DFT results

When karrooite (MgTi2O5) in #63 is calculated with r2SCAN+D4, the volume of the conventional unit cell (32 atoms) is 360.6 Å³.
When Na4NH2(NH2) in #1 is calculated with DFT (r2SCAN), the volume of the conventional unit cell (Z = 1) is 127.5 Å³.
When Na2HgSnSSe3 in #8 is calculated with DFT (r2SCAN), the volume of the conventional unit cell is 476.0 Å³, the number of atoms in the cell is 16 and the volume per atom is 29.75 Å³.
We ran r2SCAN+D3(BJ) on InB5N6 in #156 and found that its volume of the conventional unit cell is 127.2 Å³ and its number of formula units Z is 1.
We ran DFT-PBEsol on CaGe2 in #164 and found that its volume of the conventional unit cell is 67.59 Å³, its number of formula units Z is 1 and its volume per atom is 22.53 Å³.
When ZnTe in #164 is calculated with r2SCAN+rVV10, the volume of the conventional unit cell (Z = 2) is 113.6 Å³.
We ran DFT (LDA) on Nb2V4N3 in C2 and found that its volume of the conventional unit cell is 200.3 Å³ and its number of atoms in the cell is 18.
When Cs2RhBr5 in #123 is calculated with SevenNet-0 (machine-learned potential), the volume of the conventional unit cell is 317.9 Å³ and the number of atoms in the cell is 8.
We ran MS2 on Y2GaInN4 in #119 and found that its volume of the conventional unit cell (16 atoms) is 208.1 Å³ and its volume per atom is 13.01 Å³.
When GaB4N3P2 in #160 is calculated with DFT-PBEsol, the volume of the conventional unit cell (hexagonal axes, Z = 3) is 277.6 Å³.
When CdSc2O in #160 is calculated with DFT-PBEsol, the volume of the conventional unit cell (hexagonal axes, Z = 3) is 194.6 Å³ and the volume per atom is 16.21 Å³.
We ran DFT (r2SCAN) on antifluorite Na2Se and found that its volume of the conventional unit cell (Z = 4) is 312.3 Å³ and its volume per atom is 26.03 Å³.
We ran r2SCAN+U on MgVO2 in I41/amd and found that its volume of the conventional unit cell is 155.5 Å³ and its number of formula units Z is 4.
We ran DFT (r2SCAN) on Na4MgF6 in #167 and found that its volume of the conventional unit cell (hexagonal axes) is 796.0 Å³ and its number of formula units Z is 6.
We ran r2SCAN+rVV10 on cubic double perovskite Sr2AlTaO6 and found that its volume of the conventional unit cell is 468.5 Å³ and its number of atoms in the cell is 40.
When InVO4 in Cmmm is calculated with DFT-PBEsol, the volume of the conventional unit cell is 135.0 Å³, the number of atoms in the cell is 12 and the volume per atom is 11.25 Å³.
We ran hybrid DFT (HSE06) on Sr6ScAl(BO3)6 in #148 and found that its volume of the conventional unit cell (hexagonal axes) is 1135 Å³ and its number of atoms in the cell is 96.
We ran r2SCAN+U on Sr2MnTiO6 in #123 and found that its volume of the conventional unit cell (Z = 1) is 114.7 Å³.
We ran DFT (r2SCAN) on MnFe5Al4 in #123 (remark: doubtful) and found that its volume of the conventional unit cell (Z = 1) is 120.5 Å³.
When Li6YLuAs4 in C2/m is calculated with Hartree-Fock, the volume of the conventional unit cell is 450.2 Å³ and the number of atoms in the cell is 24.
We ran DFT-PBEsol on Ta5Cu in #12 and found that its volume of the conventional unit cell is 203.5 Å³, its number of atoms in the cell is 12 and its volume per atom is 16.96 Å³.
When Ta4MnP in P4/mcc is calculated with MACE-MPA-0 (machine-learned potential), the volume of the conventional unit cell is 190.3 Å³ and the number of atoms in the cell is 12.
We ran vdW-DF-C09 on PbGeBr6 in P312 and found that its volume of the conventional unit cell (Z = 1) is 262.6 Å³.
When ZrMo2Se8 in #164 is calculated with r2SCAN+D3(BJ), the volume of the conventional unit cell is 313.6 Å³, the number of formula units Z is 1 and the volume per atom is 28.51 Å³.
We ran r2SCAN+rVV10 on La3SnO in C2/m and found that its volume of the conventional unit cell (Z = 4) is 553.2 Å³ and its volume per atom is 27.66 Å³.
We ran MACE-MPA-0 (machine-learned potential) on cubic BaPbO3 in Pm-3m and found that its volume of the conventional unit cell is 82.38 Å³, its number of atoms in the cell is 5 and its volume per atom is 16.48 Å³.
When Sc2HfIn in #123 is calculated with LAK, the volume of the conventional unit cell is 95.28 Å³ and the number of formula units Z is 1.
When K2S in Fm-3m is calculated with hybrid DFT (HSE06), the volume of the conventional unit cell (Z = 4) is 408.0 Å³.
We ran optPBE-vdW on Mo2IrNi in #47 and found that its volume of the conventional unit cell is 57.24 Å³, its number of formula units Z is 1 and its volume per atom is 14.31 Å³.
When Sc2ZrN3 in #71 is calculated with rev-vdW-DF2, the volume of the conventional unit cell is 138.5 Å³, the number of formula units Z is 2 and the volume per atom is 11.54 Å³.
We ran r2SCAN+D4 on BiCd2As3Cl4 in #6 and found that its volume of the conventional unit cell (10 atoms) is 272.2 Å³ and its volume per atom is 27.22 Å³.
When OsCl3 in P63/mcm is calculated with r2SCAN+rVV10, the volume of the conventional unit cell (8 atoms) is 179.1 Å³.